First-principles data

NiIrZnIn (F-43m) / r2SCAN / E_form -0.16 eV atom⁻¹
NbYO₄ (P2₁/c, no. 14) / r2SCAN / E_form -3.36 eV atom⁻¹
PtCo₅ (Amm2, no. 38) / r2SCAN / E_form -0.01 eV atom⁻¹
Li₂SrSiSSe₃ (Cm, no. 8) / r2SCAN / E_form -1.44 eV atom⁻¹
BiVO₈Se₂ (P2₁/c, no. 14) / PBE+D3 / E_form -1.36 eV atom⁻¹
V₃Ta₃C (Fd3̄m, no. 227) / r2SCAN / E_form -0.35 eV atom⁻¹
RuCuAg₂ (I4̄m2, no. 119) / r2SCAN / E_form 0.50 eV atom⁻¹
HfSeH2 (R3m) / mBEEF / E_form -0.73 eV atom⁻¹
CaSeO₄ (I4₁/a, no. 88) / r2SCAN / E_form -1.81 eV atom⁻¹; vs expt.: CaSeO4 (phase not stated): formation enthalpy -265.25 kcal/mol (298 K)
Pd₂LuSi (Pnma, no. 62) / r2SCAN / E_form -1.00 eV atom⁻¹
Ca3SiO (Imma) / SCAN (remark: doubtful: it includes the strain energy of another functional's geometry) / E_form -1.65 eV atom⁻¹
HfMgN₂ (I4₁/amd, no. 141) / r2SCAN / E_form -1.68 eV atom⁻¹